formula & space group & system & functional & remark & result \\
\hline
Zr3Pd4In2 & P-3m1 & - & r2SCAN meta-GGA & - & mean Bader effective charge QB of Zr 1.45 e; mean Bader effective charge QB of Pd -1.10 e; mean Bader effective charge QB of In 0.02 e \\
As3 B2 In2 N1 & Amm2, #38 & pressurized to 6 GPa & BLYP & doubtful & electronic density of states near the Fermi level (within about 0.2 eV) 0.445 states/eV per atom \\
Ac5 Nb2 O12 & C2/m, #12 & - & r2SCAN meta-GGA & - & principal EFG component Vzz at the Nb site -9.43 ×10²¹ V/m²; η of the EFG at Nb 0.43; magnitude of e²qQ/h at the Nb site 73.0 MHz; highest-frequency Nb NQR line 12.0 MHz \\
Ca2 Mn1 O3 & R3m, #160 & - & r2SCAN meta-GGA & - & volumetric mass density 3.69 g cm⁻³; crystal binding energy relative to isolated atoms 5.36 eV atom⁻¹ \\
SrLaCu3 & Cmcm & - & r2SCAN meta-GGA & - & theoretical bandgap energy 0.00 eV \\
monoclinic ZrO2 & - & diffusion of the N_O-V_O complex, q=+1 & HSE06 hybrid DFT & - & migration barrier within the (1 0 0) plane 2.17 eV; energy of the highest-lying transition state in which the impurity atom moves 2.17 eV \\
RuRhAlSi & F-43m & - & r2SCAN meta-GGA & - & reflectance dip wavelength 510 nm; R at the reflectance dip 42 % \\
B2 ScCu & Pm-3m, #221 & - & r2SCAN meta-GGA & - & superconducting gap Δ 0.10 meV; London penetration depth λL 43 nm; coherence length 780 nm; Sommerfeld constant γ including the electron-phonon factor (1 + λ) 4.3 mJ/(K² mol of formula units); D(EF) including both spins 0.62 per eV per atom; ωp 5.5 eV \\
Ag3 Bi3 Se8 Sn1 & R-3m, #166 & conduction electrons & HSE06+SOC & - & Seebeck coefficient at 300 K and a carrier concentration of 1e+18 cm⁻³ -431 μV K⁻¹; Seebeck coefficient at 300 K and a carrier concentration of 1e+19 cm⁻³ -239 μV K⁻¹; Seebeck coefficient at 300 K and a carrier concentration of 1e+20 cm⁻³ -112 μV K⁻¹; Seebeck coefficient at 300 K and a carrier concentration of 1e+21 cm⁻³ -25 μV K⁻¹ \\
Ge1 Li2 Pb1 S4 & I-42m, #121 & - & r2SCAN+D4 & - & V/N 20.6 Å³/atom \\
Sr3SeO6 & Cc & - & r2SCAN meta-GGA & - & 4p-projected electron count per Se site in the occupied bands 1.4; mean energy of the filled selenium 4p states measured from the valence band edge -5.82 eV; 2p-projected electron count per O site in the occupied bands 5.1; mean energy of the filled oxygen 2p states measured from the valence band edge -2.09 eV \\
hexagonal GeO2 & - & F on the O site paired with Hf on the Ge site (FO–HfGe) & HSE06 hybrid DFT & F_O–Hf_Ge(-1) has rearranged away from the named sites & metastable transition level ε(-/0) measured from the VBM 3.72 eV; metastable transition level ε(-/0) measured down from the CBM 1.75 eV \\